Calculated properties

Cu2NiSn [Fm-3m] by vdW-DF3-opt2 → cell volume 219.4 Å³, number of formula units Z 4
Ba3ThSe7 [Imm2] by r2SCAN+rVV10 → unit cell volume (Z = 2) 693.2 Å³
ordered Rb0.5Na2.5As [P3m1, trigonal] by DFT-r2SCAN → conventional cell volume 227.8 Å³, number of atoms in the cell 8
GeC (germanium carbide) [P42/mnm, tetragonal] by DFT-HSE06 → unit cell volume 99.36 Å³, number of atoms in the cell 8, volume per atom 12.42 Å³
HgAg2Ca2 [C2/m, monoclinic] by DFT-PBEsol → unit cell volume 473.2 Å³, number of atoms in the cell 20, volume per atom 23.66 Å³
CuTa3 [P4/mmm, tetragonal] by EAM (force field) → volume of the conventional unit cell 65.88 Å³, number of atoms in the cell 4
Zr4N [Pm-3m, cubic] by DFT-r2SCAN → volume of the conventional unit cell 95.03 Å³, number of formula units Z 1
CaCd2P2 [P-3m1] by DFT-PBEsol → unit-cell volume 108.7 Å³, number of formula units Z 1
Sb2SiSe7 [P31m, trigonal] by r2SCAN+rVV10 → cell volume 270.9 Å³, number of atoms in the cell 10
SnZnBeGeAs4 [I-4, tetragonal] by DFT-r2SCAN → conventional cell volume 358.2 Å³, number of formula units Z 2
Na2GaBO4 [I-4] by DFT-r2SCAN → cell volume (Z = 2) 169.1 Å³
BaTe2O6 [P312] by r2SCAN+rVV10 → unit cell volume 149.3 Å³, number of formula units Z 1
MgPbSSe [R3m, rhombohedral] by DFT (LDA) → unit-cell volume (hexagonal axes) 346.5 Å³, number of atoms in the cell 12, volume per atom 28.87 Å³
carbon dioxide-III by rVV10 (remark: doubtful: two programs disagree under rVV10) → unit-cell volume 167.9 Å³, number of formula units Z 4, volume per atom 13.99 Å³
GaMgLa6 [I4/mmm, tetragonal] by DFT-r2SCAN → unit-cell volume (Z = 2) 541.1 Å³
Ni3CuO4 [Cmmm, orthorhombic] by DFT-HSE06 → unit-cell volume (Z = 2) 148.2 Å³, volume per atom 9.260 Å³
YbB12 [Fm-3m] by DFT (LDA) → unit cell volume (Z = 4) 400.4 Å³, volume per atom 7.700 Å³
ordered GaAs0.4Sb0.6 [I-4m2, tetragonal] by DFT-r2SCAN → conventional cell volume (20 atoms) 526.5 Å³, volume per atom 26.32 Å³
ZrTi2O [Cmmm] by DFT-r2SCAN → cell volume V 118.5 Å³, number of atoms in the cell 8
Pt5Co4Fe [Pmmm, orthorhombic] by DFT-r2SCAN → cell volume 134.8 Å³, number of formula units Z 1
Na2InScS4 [P-3m1] by r2SCAN0 → volume of the unit cell 164.8 Å³, number of atoms in the cell 8
Zr4GaSe8 [R-3m, rhombohedral] by DFT-r2SCAN → unit cell volume (hexagonal axes) 1051 Å³, number of atoms in the cell 39
MoVP2 [P-3m1, trigonal] by optB88-vdW → unit cell volume 56.28 Å³, number of atoms in the cell 4, volume per atom 14.07 Å³
Co16Re6Si7 [Fm-3m, cubic] by DFT-r2SCAN → unit cell volume (Z = 4) 1322 Å³, volume per atom 11.40 Å³